compound & symmetry & case & method & result \\
\hline
triclinic C$_6$H$_{10}$N$_{20}$O$_6$ & P$\bar{1}$, #2 & - & r2SCAN+rVV10 & avg. Bader vol. (C) 5.3 Å³; avg. Bader vol. (H) 2.8 Å³; avg. Bader vol. (O) 15.2 Å³; avg. Bader vol. (N) 12.3 Å³ \\
monoclinic Y$_4$AsP$_2$Se & P2/m, #10 & +0.75% biaxial strain in the (001) plane & DFT (r2SCAN) & volume 23.8 Å^3/atom \\
monoclinic PtCa$_2$Ge & P2$_1$/m, #11 & - & DFT (r2SCAN) & electric field gradient V$_{zz}$ at Ge 3.12 ×10²¹ V/m²; modulus of the germanium nuclear quadrupole coupling e²Qq/h 14.8 MHz; maximum germanium nuclear quadrupole resonance (NQR) frequency 2.36 MHz \\
hexagonal TiY$_2$N$_3$ & P6$_3$/mmc, #194 & - & DFT (r2SCAN) & theoretical density 5.80 g/cm3; energy above the lowest-energy combination of other phases 232 meV per atom; E$_{coh}$ 6.27 eV atom⁻¹; density of states at the Fermi level 0.25 per eV per atom \\
orthorhombic CdKICl$_2$ & Cmcm, #63 & - & r2SCAN+rVV10 & electric field gradient V$_{zz}$ at K -1.36 ×10²¹ V/m²; asymmetry parameter η of the K EFG tensor 0.53; modulus of the potassium nuclear quadrupole coupling e²Qq/h 1.99 MHz; maximum potassium nuclear quadrupole resonance (NQR) frequency 1.04 MHz; electric field gradient V$_{zz}$ at Cd -18.4 ×10²¹ V/m²; asymmetry parameter η of the Cd EFG tensor 0.00 \\
4H SiC(11$\bar{2}$0)/t-ZrO$_2$(001) interface & - & - & r2SCAN+rVV10 & work of interfacial separation 3.83 J m-2; shortest film–substrate distance 1.67 angstrom; interfacial dipole 0.61 eV \\
hexagonal SnCuSm$_3$S$_7$ & P6$_3$, #173 & - & DFT (r2SCAN) & bulk modulus B$_0$ 61 GPa \\
CaAg6Sn2 & P4/mmm & - & DFT (r2SCAN) & average net Bader charge per Ca atom 1.45 e; average net Bader charge per Ag atom -0.13 e; average net Bader charge per Sn atom -0.33 e \\